## Y$_2$PdPt (P4/mmm, No. 123)
r2SCAN meta-GGA results
interband ε2 (3 eV): 5.0
interband ε2 (5 eV): 15

## CsAu3Te2 (P-3m1)
r²SCAN shifted to the HSE06 gap with spin–orbit coupling results
refractive index at 589 nm (across c): 3.01
refractive index at 589 nm (along c): 3.08

## NaCuCoO4 (P2/m)
r²SCAN+U results
quadrupole coupling size (Cu): 2.17 MHz
highest NQR line (Cu): 1.14 MHz
field gradient Vzz (Co): -0.62 ×10²¹ V/m²
field gradient's asymmetry (Co): 0.74
quadrupole coupling size (Co): 6.28 MHz
highest NQR line (Co): 1.27 MHz

## NbWZr2S8 (P3m1), at 1.5 GPa
r²SCAN+D3(BJ) results
density of states within about 0.4 eV of the Fermi level: 0.316 states/eV per atom

## Na$_2$BaFeV$_2$O$_8$ (C2/m, No. 12)
HSE06 hybrid DFT results
sizes of the largest moments within atomic spheres (Fe): 3.46 μB

## K$_2$MoO$_3$(C$_2$O$_4$)·H$_2$O (P2$_1$/c, No. 14)
r²SCAN+U+rVV10 results
electrons per atom (filled shells, C 2p): 1.9
band centre from the valence band top (filled shells, C 2p): -6.07 eV
electrons per atom (filled shells, O 2p): 4.8
band centre from the valence band top (filled shells, O 2p): -2.64 eV

## YSb$_3$S$_6$ (P2$_1$/m, No. 11)
r²SCAN with spin–orbit coupling results
remark: The undoped crystal's own electrons and holes change the coefficient by 10 μV/K or more up to 10¹⁸ per cm³ at 900 K, and the second set's often at heavier doping and lower temperature too. Those values hang on the gap, and on giving electrons and holes the same relaxation time. r2SCAN usually makes a gap too narrow. HSE06 gives these bands a gap of 1.49 eV
undoped conductivity over relaxation time (best conducting, 600 K): 0.00033 ×10¹⁸ per Ω m s
undoped conductivity over relaxation time (best conducting, 900 K): 0.017 ×10¹⁸ per Ω m s
undoped conductivity over relaxation time (second, 600 K): 0.00019 ×10¹⁸ per Ω m s
undoped conductivity over relaxation time (second, 900 K): 0.0089 ×10¹⁸ per Ω m s
undoped conductivity over relaxation time (third, 600 K): 8.2e-05 ×10¹⁸ per Ω m s
undoped conductivity over relaxation time (third, 900 K): 0.0037 ×10¹⁸ per Ω m s

## Pd$_2$AuSn$_4$ (C2/m, No. 12)
r2SCAN meta-GGA results
states at the Fermi level: 0.34 per eV per atom

## La$_4$Ni$_2$Ag (Cmcm, No. 63)
r2SCAN meta-GGA results
absorption of a small sphere in water (400 to 700 nm): 21 μm²/μm³
absorption of a small sphere in water (700 to 1350 nm): 5.1 μm²/μm³

## amorphous Si41Mg31Al28 oxide
r²SCAN+rVV10 results
remark: a learned potential made the glass
density: 2.75 g/cm³

## Sr$_2$CoCuP$_2$ (P$\bar{6}$m2, No. 187)
r2SCAN meta-GGA results
states at the Fermi level per eV per atom of its element (Sr 4d): 0.063
states at the Fermi level per eV per atom of its element (Co 3d): 0.064
states at the Fermi level per eV per atom of its element (Cu 3d): 0.018
states at the Fermi level per eV per atom of its element (P 3p): 0.028

## F$\bar{4}$3m AlAs(100) with a Fd$\bar{3}$m ZnCr$_2$O$_4$(100) overlayer, coincidence cell 2
r²SCAN+rVV10 results
work of separation: 2.81 J/m²
shortest distance across: 1.77 Å
interface dipole: 0.209 eV

## ZrSi2-type titanium digermanide
r2SCAN meta-GGA results
density: 6.65 g/cm³
energy above competing phases: 39 meV/atom
cohesive energy: 4.55 eV/atom
states at Fermi level: 0.26 per eV per atom
measured: TiGe2 (TiSi2 type, Fddd): density 6.69 g/cm³ (X-ray)

## Mg$_2$Cd$_4$Se$_5$Te (P3m1, No. 156)
r2SCAN meta-GGA results
lattice constant a: 4.352 Å
lattice constant c: 21.27 Å

## lutetium orthoniobate (P2/c, No. 13)
GW (G0W0@r²SCAN) results
computed least direct gap: 5.66 eV
quasiparticle weight at valence top: 0.77
quasiparticle weight at conduction bottom: 0.80
computed band gap with spin-orbit coupling: 5.38 eV
computed least direct gap with spin-orbit coupling: 5.63 eV

## Pd2AuIn3 (P-3m1)
DFT (PBEsol) results
lowest optical phonon at the zone centre (negative if imaginary): 50.21 cm⁻¹